Simulation summary

PBEsol+SOC run on Zr3FeZn2 [P4/mmm] finished: density of states within about 0.2 eV of the Fermi level = 0.612 states/eV per atom, largest spin moment on one atom = 1.049 μB, largest orbital moment on one atom, in size = 0.031 μB
DFT (PBEsol) run on intermetallic TaRhAl [Imma], constrained to the TaCuAl lattice finished: density of states within about 0.2 eV of the Fermi level = 0.964 states/eV per atom
DFT-LDA run on Sc4BBi2 [I4/mmm] finished: density of states within about 0.2 eV of the Fermi level = 0.702 states/eV per atom
DFT-LDA run on BaCuSO [Pmmm], uniaxial strain ∥ [001]: +1.5%, transverse dimensions constant finished: density of states within about 0.2 eV of the Fermi level = 0.442 states/eV per atom, mean Fermi velocity = 4.146 10⁵ m/s
HISS run on β-WP2 (100) surface, 9.5 Å thick film finished: density of states within about 0.2 eV of the Fermi level = 0.374 states/eV per atom
LAK run on intermetallic BaLa3Pd [Pm-3m], constrained to the BaSr3Pd lattice finished: density of states within about 0.2 eV of the Fermi level = 2.187 states/eV per atom
DFT (PBEsol) run on vanadium oxide (VO) [R-3m] finished: density of states within about 0.2 eV of the Fermi level = 0.692 states/eV per atom, mean Fermi velocity = 4.649 10⁵ m/s
HSE06 hybrid DFT run on lanthanum iridium boride (LaIr4B4) [P4_2/n], (001) face, 4.0 Å thick film finished: density of states within about 0.2 eV of the Fermi level = 0.301 states/eV per atom
optPBE-vdW run on intermetallic Co2Pt2Cu3 [C2/m] finished: density of states within about 0.2 eV of the Fermi level = 1.064 states/eV per atom, spin polarisation near the Fermi level = -64.58 %, largest spin moment on one atom = 1.669 μB
HSE06 hybrid DFT run on intermetallic Ta2Al3Sn [Fmmm] finished: density of states within about 0.2 eV of the Fermi level = 0.204 states/eV per atom
HSE06 hybrid DFT run on intermetallic SrPd5Bi2 (001) surface [Immm], 11.5 Å thick film finished: density of states within about 0.2 eV of the Fermi level = 0.461 states/eV per atom
r2SCAN meta-GGA run on Ca5Pt4 [C2/m], +0.75% biaxial strain in the (001) plane (remark: doubtful: the k-mesh, or the interpolation on it, may be too coarse) finished: density of states within about 0.2 eV of the Fermi level = 0.255 states/eV per atom
r2SCAN meta-GGA run on vanadium molybdenum germanide (VMo5Ge2) [P-4m2], constrained to the TiMo5Ge2 lattice finished: density of states within about 0.2 eV of the Fermi level = 0.527 states/eV per atom
DFT (PBEsol) run on Sn5Se4 [I4/m] finished: density of states within about 0.2 eV of the Fermi level = 0.419 states/eV per atom
HSE06 hybrid DFT run on ZrPd2Zn3 [P4mm], on the lattice of TiPd2Zn3 finished: density of states within about 0.2 eV of the Fermi level = 0.448 states/eV per atom
BLYP run on intermetallic Au2Ga [Fm-3m] finished: density of states within about 0.2 eV of the Fermi level = 0.393 states/eV per atom, mean Fermi velocity = 11.27 10⁵ m/s, elastic constant C11 = 78.69 GPa, elastic constant C12 = 78.71 GPa, elastic constant C44 = 8.92 GPa
DFT (PBEsol) run on orthorhombic SrCuO2, [010]–[001] shear strain: +1.2% finished: density of states within about 0.2 eV of the Fermi level = 0.169 states/eV per atom, energy relative to the unstrained cell = 0.466 meV/atom, shear stress = 0.887 GPa
DFT (PBEsol) run on zirconium hafnium niobium nitride (ZrHfNbN3) [P3m1] finished: density of states within about 0.2 eV of the Fermi level = 0.342 states/eV per atom, shear modulus (Hill average) = 167.4 GPa, Young's modulus (Hill average) = 421.6 GPa, elastic constant C11 = 498.6 GPa, elastic constant C12 = 158.4 GPa, elastic constant C13 = 214.8 GPa
MS0 run on intermetallic BaPtPdIn2 (100) surface [P4/nmm], 7.1 Å thick film (remark: doubtful: the cells may differ in a second way, such as a distortion that only some of them made, so their differences needn't come from the stated change) finished: density of states within about 0.2 eV of the Fermi level = 0.424 states/eV per atom
HSE06 hybrid DFT run on intermetallic NbCo4Al [F-43m] finished: density of states within about 0.2 eV of the Fermi level = 0.553 states/eV per atom, shear modulus (Hill average) = 92.12 GPa, Young's modulus (Hill average) = 245.3 GPa, elastic constant C11 = 351.0 GPa, elastic constant C12 = 188.6 GPa, elastic constant C44 = 100.2 GPa
DFT (PBEsol) run on titanium ruthenium aluminum nitride (Ti3RuAl2N2) [P3m1] finished: density of states within about 0.2 eV of the Fermi level = 0.602 states/eV per atom, shear modulus (Hill average) = 98.17 GPa, Young's modulus (Hill average) = 245.3 GPa, elastic constant C11 = 282.2 GPa, elastic constant C12 = 95.49 GPa, elastic constant C13 = 103.4 GPa
HSE03 run on TaMoInC [P-6m2] finished: density of states within about 0.2 eV of the Fermi level = 0.401 states/eV per atom
r2SCAN-L run on ordered Zr0.5Ti0.5Pd [P4/mmm] finished: density of states within about 0.2 eV of the Fermi level = 0.889 states/eV per atom, mean Fermi velocity = 3.765 10⁵ m/s
DFT (PBEsol) run on TiRuRhAl [F-43m], -1.2% biaxial strain in the (110) plane finished: density of states within about 0.2 eV of the Fermi level = 0.064 states/eV per atom, energy relative to the unstrained cell = 5.620 meV/atom, mean in-plane stress, positive in tension = -5.576 GPa